We ran DFT (PBEsol) on Li3SrPb2 in P6/mmm and found that its unit-cell volume (6 atoms) is 152.7 Å³ and its volume per atom is 25.45 Å³.
We ran r2SCAN+rVV10 on PdBa3As in #14 and found that its unit cell volume (Z = 4) is 723.2 Å³.
When Ga9Co3Ho2 in #63 is calculated with r2SCAN meta-GGA, the unit cell volume is 853.4 Å³, the number of atoms in the cell is 56 and the volume per atom is 15.24 Å³.
We ran N12 on zircon-type LuPO4 and found that its unit cell volume is 271.5 Å³ and its number of formula units Z is 4.
When Pt12TaMg3 in #123 is calculated with r2SCAN meta-GGA, the unit-cell volume (Z = 1) is 244.3 Å³.
We ran DFT (PBEsol) on Ti2HfO6 in #5 (remark: doubtful) and found that its unit cell volume is 375.4 Å³ and its number of atoms in the cell is 18.
When VTiNb2O8 in #47 is calculated with r2SCAN meta-GGA, the unit cell volume (12 atoms) is 133.3 Å³.
We ran MACE-MPA-0 (machine-learned potential) on CrGaP in #189 and found that its unit cell volume is 121.2 Å³ and its number of atoms in the cell is 9.
We ran PET-OMat-S (machine-learned potential) on Zn2Hg2Cd3Te7 in #160 and found that its volume of the unit cell (hexagonal axes) is 1451 Å³, its number of formula units Z is 3 and its volume per atom is 34.55 Å³.
We ran r2SCAN+rVV10 on BiAu3Ca4 in #139 and found that its volume of the conventional unit cell is 396.3 Å³ and its number of formula units Z is 2.
When NbHfCdC in #10 is calculated with HSE06 hybrid DFT, the cell volume V (Z = 2) is 132.8 Å³.
We ran MACE-MPA-0 (machine-learned potential) on CeO2 in P42/mnm and found that its volume of the conventional unit cell is 96.01 Å³ and its number of atoms in the cell is 6.
When RhSr2H5 in #107 is calculated with r2SCAN meta-GGA, the volume of the unit cell is 220.2 Å³ and the number of atoms in the cell is 16.
When Ag20Co18Ge3 in #147 is calculated with r2SCAN meta-GGA, the unit cell volume is 590.0 Å³ and the number of formula units Z is 1.
We ran DFT (PBEsol) on ZnCdTe2 in #156 and found that its conventional cell volume is 127.3 Å³, its number of formula units Z is 1 and its volume per atom is 31.83 Å³.
We ran r2SCAN meta-GGA on PBrO4 in #82 and found that its unit cell volume is 151.7 Å³ and its number of atoms in the cell is 12.
When Nb3Hf in #123 is calculated with AM05, the unit-cell volume (4 atoms) is 74.23 Å³.
We ran r2SCAN+rVV10 on Sr2Zn(OH)6 in P21/c and found that its unit cell volume is 280.5 Å³ and its number of formula units Z is 2.
When NiCoGeSi in #31 is calculated with r2SCAN meta-GGA, the conventional cell volume (8 atoms) is 98.88 Å³.
We ran HSE06 hybrid DFT on Ru3LaB2 in #191 and found that its cell volume V is 80.18 Å³ and its number of atoms in the cell is 6.
We ran r2SCAN+SOC on YSn2N3 in I4/mmm and found that its cell volume (12 atoms) is 173.0 Å³.
We ran r2SCAN meta-GGA on InAg2La in #225 and found that its unit cell volume is 373.4 Å³, its number of atoms in the cell is 16 and its volume per atom is 23.34 Å³.
We ran PET-OMAD-S (machine-learned potential) on ZnPtLa2Mg4 in #38 and found that its unit cell volume is 372.8 Å³ and its number of formula units Z is 2.
When MoTa2O8 in #35 is calculated with PET-OMat-S (machine-learned potential), the volume of the conventional unit cell (22 atoms) is 311.1 Å³ and the volume per atom is 14.14 Å³.
We ran r2SCAN+rVV10 on Pb3(AsO4)2 in P21/c and found that its volume of the conventional unit cell (Z = 2) is 388.4 Å³ and its volume per atom is 14.94 Å³.
When Ni9Mn2Hf in #123 is calculated with DFT (PBEsol), the unit cell volume (12 atoms) is 136.1 Å³ and the volume per atom is 11.34 Å³.
When AlAg5Y2 in #166 is calculated with DFT (PBE), the volume of the unit cell (hexagonal axes, Z = 3) is 489.3 Å³.
We ran r2SCAN meta-GGA on NaNbO3 in Pm-3m and found that its conventional cell volume is 61.47 Å³ and its number of atoms in the cell is 5.
We ran r2SCAN meta-GGA on Al3BeMn7CrB8 in #25 and found that its unit-cell volume (20 atoms) is 186.6 Å³.
When WFePb2O6 in #225 is calculated with PET-OMat-S (machine-learned potential), the unit cell volume (Z = 4) is 540.0 Å³.
When TaFeBa2O6 in #225 is calculated with PET-OMat-S (machine-learned potential) (remark: not the ground state), the volume of the unit cell (40 atoms) is 551.4 Å³.
When Te9S in P3121 is calculated with r2SCAN meta-GGA, the cell volume V (30 atoms) is 1059 Å³.